Computed values

Task: estimate the r²SCAN, harmonic, at constant volume result for LaAuAl4Ge2 (space group R-3m) (element: Au).
Answer: harmonic heat capacity C$_V$ at 298 K (r2SCAN) 183.2 J/(mol K)

Task: estimate the r²SCAN+rVV10, harmonic, at constant volume result for Rb$_4$Hf$_2$(O$_2$)F$_{10}$ (space group C2/m, No. 12) (element: O).
Answer: harmonic heat capacity C$_V$ at 298 K (r2SCAN) 387 J/(mol K)

Q: What does r²SCAN, harmonic, at constant volume give for SmNiGa (space group P$\bar{6}$2m, No. 189) (element: Ni)?
A: The harmonic heat capacity C$_V$ at 298 K (r2SCAN) is 72.3 J/(mol K).

Q: What does r²SCAN, harmonic, at constant volume give for TaV$_2$C (space group Cmcm, No. 63)?
A: The harmonic heat capacity C$_V$ at 298 K (r2SCAN) is 81.2 J/(mol K).